Simulation summary

When Sn3MgTe4 (P4/mmm, tetragonal) is calculated with r²SCAN+rVV10, the states at the Fermi level is 0.008 per eV per atom.
When In3PdMg3Ge2 (P-62m, hexagonal) is calculated with DFT-r2SCAN, the states at the Fermi level is 0.17 per eV per atom.
When GaLaSb2 (C222_1, orthorhombic) is calculated with r²SCAN+rVV10, the states at the Fermi level is 0.22 per eV per atom.
We ran DFT-r2SCAN on GaNbPt2 (P6_3/mmc, hexagonal) and found that its states at the Fermi level is 0.65 per eV per atom.
We ran DFT-r2SCAN on GaZnAg5 (P4/mmm, tetragonal) and found that its states at the Fermi level is 0.35 per eV per atom.
We ran DFT-r2SCAN on TlZr (P4/mmm, tetragonal) and found that its states at the Fermi level is 0.58 per eV per atom.
When Rh2Pt6Zn (C2/m) is calculated with DFT-r2SCAN, the states at the Fermi level is 1.09 per eV per atom.
We ran DFT-r2SCAN on LaScIr2Ga2 (P-3m1) and found that its states at the Fermi level is 0.74 per eV per atom.
When Hf6ON (P-31c, trigonal) is calculated with DFT-r2SCAN, the states at the Fermi level is 0.61 per eV per atom.
When AlInCu2Ni2Ti2 (P-4m2, tetragonal) is calculated with DFT-r2SCAN, the states at the Fermi level is 0.48 per eV per atom.
We ran r²SCAN+U on Fe2YO4 (C2/m, monoclinic) and found that its states at the Fermi level is 0.16 per eV per atom.
When Pt12Ni3Mn (P4/mmm, tetragonal) is calculated with DFT-r2SCAN, the states at the Fermi level is 1.21 per eV per atom.
We ran r²SCAN+rVV10 on W2TaSe4S2 (R3m, rhombohedral) and found that its states at the Fermi level is 0.26 per eV per atom.
When CdBa2 (I4/mmm, tetragonal) is calculated with r²SCAN+rVV10, the states at the Fermi level is 1.04 per eV per atom.
When RuSc2Si2 (C2/m, monoclinic) is calculated with DFT-r2SCAN, the states at the Fermi level is 0.55 per eV per atom.
We ran DFT-r2SCAN on Sn3Pt2PdLa2Ca (Amm2, orthorhombic) and found that its states at the Fermi level is 0.35 per eV per atom.
We ran DFT-r2SCAN on In2Cu9Ca (R-3m, rhombohedral) and found that its states at the Fermi level is 0.30 per eV per atom.
We ran DFT-r2SCAN on Cu8Y6P8O3 (C222, orthorhombic) and found that its states at the Fermi level is 0.17 per eV per atom.
We ran r²SCAN+U+rVV10 on CoCu2Cl5 (Cm, monoclinic) and found that its states at the Fermi level is 0.032 per eV per atom.
We ran DFT-r2SCAN on GaPd8V2 (C2/m, monoclinic) and found that its states at the Fermi level is 0.74 per eV per atom.
We ran DFT-r2SCAN on Zn2MgCa6 (Immm, orthorhombic) and found that its states at the Fermi level is 0.97 per eV per atom.
When BiO2 (I4/m, tetragonal) is calculated with DFT-r2SCAN, the states at the Fermi level is 0.42 per eV per atom.
We ran DFT-r2SCAN on Pt4Pd2Y2P (I4/mmm, tetragonal) and found that its states at the Fermi level is 0.43 per eV per atom.
When AgCu4Pt (P-1, triclinic) is calculated with DFT-r2SCAN, the states at the Fermi level is 0.34 per eV per atom.
When CuIrBa2N (P4/mmm, tetragonal) is calculated with r²SCAN+rVV10, the states at the Fermi level is 0.37 per eV per atom.
When Au3MgY2 (P-3m1, trigonal) is calculated with DFT-r2SCAN, the states at the Fermi level is 0.49 per eV per atom.
When PtNb2Se2S4 (C2/m, monoclinic) is calculated with r²SCAN+rVV10, the states at the Fermi level is 0.13 per eV per atom.
When Ce6US12 (R-3) is calculated with r²SCAN+rVV10, the states at the Fermi level is 1.05 per eV per atom.
We ran DFT-r2SCAN on Sn3Sr7N2 (Cmmm, orthorhombic) and found that its states at the Fermi level is 0.13 per eV per atom.
When Au2La2Ca (P4/mbm, tetragonal) is calculated with DFT-r2SCAN, the states at the Fermi level is 1.21 per eV per atom.
We ran DFT-r2SCAN on Zn4Pd2Mg3 (C2/m, monoclinic) and found that its states at the Fermi level is 0.26 per eV per atom.
We ran DFT-r2SCAN on Ga2RhRu (Fm-3m, cubic) and found that its states at the Fermi level is 0.25 per eV per atom.